We ran DFT (r2SCAN) on MoRhCoCu (F-43m) (remark: not the ground state) and found that its magnetic moment is 1.25 μB per formula unit. We ran DFT (r2SCAN) on CsGaTeS (Immm) and found that its net magnetic moment is 0.00 μB/formula unit. When MgSnI4 (C2/m) is calculated with vdW-DF-cx, the net magnetic moment is 0.00 μB/formula unit. We ran r2SCAN+rVV10 on In4SCl3 (Pm-3m) and found that its magnetic moment is 0.00 μB/formula unit. When Rb3InSb2 (Ibam) is calculated with DFT (r2SCAN), the total spin moment per formula unit is 0.00 μB. We ran r2SCAN+U on Mn3Fe(PO4)6 (R3) and found that its total magnetic moment is 11.00 μB per formula unit. We ran DFT (r2SCAN) on Ru3Ga (C2) and found that its magnetic moment is 0.00 μB/formula unit. When Cs2MgTe2 (P42/mnm) is calculated with r2SCAN+rVV10, the net magnetic moment per f.u. is 0.00 μ_B. When KOH·H2O (Cm) is calculated with r2SCAN+rVV10, the total spin moment per formula unit is 0.00 μB. We ran r2SCAN+rVV10 on Ba2SmInSe5 (Cmc21) (remark: 4f moments left out) and found that its total magnetic moment is 0.00 μB/formula unit. When YZn2MoO6 (P1) is calculated with DFT (r2SCAN) (remark: the magnetic order is undecided), the total spin moment per formula unit is 0.00 μB. When LaInSe2 (R-3m) is calculated with r2SCAN+rVV10, the magnetic moment per formula unit is 0.00 μB.